ordered PbZr0.5Ti0.5N2 [P4mm, #99]; DFT-LDA; calculated lowest direct bandgap: 0.617 eV